| crystal | space group | functional | result |
|---|---|---|---|
| PbTe (lead monotelluride) | P63/mmc | PBE | conventional cell volume (Z = 2) 144.0 Å³ |
| Ga3AlSb4 | P3m1 | PET-MAD-S 1.6 (machine-learned potential) | conventional cell volume (8 atoms) 232.6 Å³ |